DFT results

Zn$_{5}$Ag (space group P4/mmm) was studied in DFT-LDA, where its cell volume V (Z = 1) equals 83.55 Å³.
Ta$_{4}$Ga$_{2}$CN (space group P$\bar{3}$m1) was studied in r2SCAN meta-GGA, where its unit cell volume (8 atoms) equals 111.0 Å³.
Within PET-OMat-S (machine-learned potential), MgSiO3 (space group R32) is found to have a unit cell volume (hexagonal axes, 30 atoms) of 268.4 Å³.
Within r²SCAN+rVV10, B1 CdO is found to have a unit cell volume (Z = 4) of 103.0 Å³.